Computed values

Q: What does HSE06 give for Bi₃SbTe₆ (P2₁/m)?
A: The unit cell volume (Z = 2) is 730.0 Å³.

Q: What does r2SCAN give for SrSn5Te6 (C2/m)?
A: The volume of the unit cell is 803.0 Å³, the number of atoms in the cell is 24 and the volume per atom is 33.46 Å³.

Task: estimate the PET-MAD-S 1.6 (machine-learned potential) result for Ra2LuMoO6 (Fm-3m).
Answer: conventional cell volume 597.2 Å³ and number of formula units Z 4

Q: What does r2SCAN+rVV10 give for Rb2Pb2O3 (I213)?
A: The unit cell volume is 651.0 Å³ and the number of atoms in the cell is 28.